Formula  Space group  Method  Result
B2 YAu  -  r²SCAN  λ_ep 0.566; electron mean free path λ (300 K) 4.877 nm
orthorhombic Ag₂PdSn  Pmn2₁, No. 31  PET-OMat-S (machine-learned potential)  ΔH_f -0.19 eV per atom